We ran hybrid DFT (HSE06) on NaW$_{2}$O$_{9}$As in P2$_{1}$2$_{1}$2$_{1}$ and found that its computed electronic band gap is 3.2 eV.
Experiment gives V2O3 (R-3c) a Debye temperature of 580 K. When corundum-type V$_{2}$O$_{3}$ in R-3c is calculated with r2SCAN0, the Debye characteristic temperature is 707 K.
We ran r2SCAN+rVV10 on the Sr-Cu-Bi compound SrCu$_{2}$Bi$_{2}$ in P2$_{1}$/m and found that its reflectance (λ = 450 nm) is 48 %, its reflectance (λ = 550 nm) is 45 %, its reflectance (λ = 633 nm) is 44 % and its reflectance (λ = 650 nm) is 43 %.
We ran DFT (r2SCAN) on BaMgPd in P4/nmm and found that its plasma energy ħω_p is 3.15 eV, its rms band velocity at the Fermi level is 6.17 ×10⁵ m/s, its ρλ is 32.6 ×10⁻¹⁶ Ω m², its minimum plasma energy ħω_p is 2.28 eV, its maximum Drude plasma frequency is 3.50 eV and its resistivity × MFP along the best axis is 27.7 ×10⁻¹⁶ Ω m².